First-principles data

compound & symmetry & system & theory & remark & result \\
\hline
monoclinic ZrO2 & P21/c & Ca on Zr's site next to Ti on Zr's site & DFT-HSE06 & - & binding energy (positive if they attract) (Fermi level at mid-gap) 0.35 eV; binding energy (positive if they attract) (Fermi level at the conduction band's bottom) -0.35 eV \\
monoclinic Ga2O3 & - & defect pair of a Ga vacancy and H at an interstitial site & PBE0 & the host may rearrange around v_Ga–H_i(+1); v_Ga–H_i can rearrange into a lower defect; v_Ga can rearrange into a lower defect & binding energy (positive if they attract) (v_Ga(0) + H_i(+1) → v_Ga–H_i(+1)) 1.91 eV \\
o-HfO2 & Pca21 & defect pair of Al incorporated on the Hf sublattice and Y incorporated on the Hf sublattice & DFT-HSE06 & the host may rearrange around Al_Hf–Y_Hf(+1); the host may rearrange around Al_Hf(+1) & binding energy (positive if they attract) (Al_Hf(+1) + Y_Hf(0) → Al_Hf–Y_Hf(+1)) 1.37 eV \\
diamond cubic Si & Fd-3m & defect pair of substitutional Ge and substitutional S & DFT-HSE06 & - & binding energy (positive if they attract) (Ge_Si(0) + S_Si(+2) → Ge_Si–S_Si(+2)) 0.10 eV; binding energy (positive if they attract) (Ge_Si(0) + S_Si(+1) → Ge_Si–S_Si(+1)) 0.13 eV; binding energy (positive if they attract) (Ge_Si(0) + S_Si(0) → Ge_Si–S_Si(0)) 0.07 eV \\
HfZrO4 & Pc & defect pair of Sc incorporated on the Hf sublattice and W incorporated on the Hf sublattice, an ordered alloy & DFT-HSE06 & - & binding energy (positive if they attract) (Sc_Hf(0) + W_Hf(+2) → Sc_Hf–W_Hf(+2)) 0.16 eV; binding energy (positive if they attract) (Sc_Hf(-1) + W_Hf(+2) → Sc_Hf–W_Hf(+1)) 0.42 eV; binding energy (positive if they attract) (Sc_Hf(-1) + W_Hf(+1) → Sc_Hf–W_Hf(0)) 0.23 eV; binding energy (positive if they attract) (Sc_Hf(-1) + W_Hf(0) → Sc_Hf–W_Hf(-1)) 0.03 eV; binding energy (positive if they attract) (Sc_Hf(-1) + W_Hf(-1) → Sc_Hf–W_Hf(-2)) -0.07 eV \\
wurtzite ZnO & - & defect pair of Cl incorporated on the O sublattice and a Zn vacancy & DFT-HSE06 & - & binding energy (positive if they attract) (Cl_O(+1) + v_Zn(0) → Cl_O–v_Zn(+1)) 1.30 eV; binding energy (positive if they attract) (Cl_O(+1) + v_Zn(-1) → Cl_O–v_Zn(0)) 1.63 eV; binding energy (positive if they attract) (Cl_O(+1) + v_Zn(-2) → Cl_O–v_Zn(-1)) 1.95 eV \\
InGaZnO4 & P2/m & N on O's site next to a vacancy of O, an ordered alloy & DFT-r2SCAN & the host may rearrange around N_O–v_O(+7); N_O–v_O(+7) may not be converged; N_O(+5) may not be converged & binding energy (positive if they attract) (N_O(+5) + v_O(+2) → N_O–v_O(+7)) -1.72 eV \\